First-principles data

1. ZrAu6In [Pmm2]: r2SCAN meta-GGA colour CIELAB (L*) 80, colour CIELAB (a*) 3, colour CIELAB (b*) 1, colour CIELAB (C*) 3
2. SrSnSi [C2/m]: r2SCAN meta-GGA colour CIELAB (L*) 76, colour CIELAB (a*) -1, colour CIELAB (b*) 0.00, colour CIELAB (C*) 1
3. Ba2Pt6SbP [C2/m]: r2SCAN meta-GGA colour CIELAB (L*) 77, colour CIELAB (a*) 0.00, colour CIELAB (b*) 3, colour CIELAB (C*) 3
4. Ba3Al2Ge4 [C2/m]: r2SCAN meta-GGA colour CIELAB (L*) 72, colour CIELAB (a*) 2, colour CIELAB (b*) 3, colour CIELAB (C*) 3